Al₅ScN₆ in P3m1 was studied in PET-MAD-S 1.6 (machine-learned potential), where its unit cell volume equals 132.6 Å³ and its number of atoms in the cell equals 12.

Within DFT (r2SCAN), ZnLa in Pnma is found to have a unit cell volume of 210.6 Å³, a number of atoms in the cell of 8 and a volume per atom of 26.33 Å³.

Within DFT (r2SCAN), Co₃FeSr₂Si₄ in Cm is found to have a unit cell volume of 334.2 Å³ and a number of atoms in the cell of 20.

Within PET-OMAD-S (machine-learned potential), BiGaNaI in P6₃mc is found to have a unit cell volume (8 atoms) of 331.8 Å³.

Within DFT (r2SCAN), GaIn₆ in Pbcm is found to have a unit cell volume of 719.0 Å³, a number of atoms in the cell of 28 and a volume per atom of 25.68 Å³.

Within DFT (r2SCAN), AlZn₅ in Cmmm is found to have a unit cell volume of 177.1 Å³ and a number of formula units Z of 2.

Within DFT (r2SCAN), Zr10CrSb4As in I422 is found to have a unit cell volume of 682.2 Å³ and a number of formula units Z of 2.

full-Heusler Rh₂LiSi was studied in MACE-MPA-0 (machine-learned potential), where its unit cell volume equals 195.7 Å³ and its number of formula units Z equals 4.